Crystal, Symmetry, Functional, Result
La3Si2O, C2/c, DFT-r2SCAN, "electrons per atom (filled shells, La 5d) 1.9; band centre from the Fermi level (filled shells, La 5d) -2.66 eV; electrons per atom (filled shells, La 4f) 0.2; band centre from the Fermi level (filled shells, La 4f) -2.60 eV; electrons per atom (filled shells, Si 3p) 2.9; band centre from the Fermi level (filled shells, Si 3p) -2.15 eV"
triclinic C₁₂H₁₃N₂O₈V, P1̄, r2SCAN+rVV10, "electrons per atom (filled shells, N 2p) 3.5; band centre from the valence band top (filled shells, N 2p) -5.01 eV; electrons per atom (filled shells, H 1s) 0.6; band centre from the valence band top (filled shells, H 1s) -5.46 eV; electrons per atom (filled shells, V 3d) 3.0; band centre from the valence band top (filled shells, V 3d) -2.33 eV"
CuAuS4, P21/m, DFT-r2SCAN, "electrons per atom (filled shells, Cu 3d) 9.7; band centre from the valence band top (filled shells, Cu 3d) -2.01 eV; electrons per atom (filled shells, Au 5d) 9.2; band centre from the valence band top (filled shells, Au 5d) -4.81 eV; electrons per atom (filled shells, S 3p) 4.4; band centre from the valence band top (filled shells, S 3p) -4.00 eV"
tetragonal YCoRuB₂, I4̄m2, DFT-r2SCAN, "electrons per atom (filled shells, B 2p) 2.5; band centre from the Fermi level (filled shells, B 2p) -3.42 eV"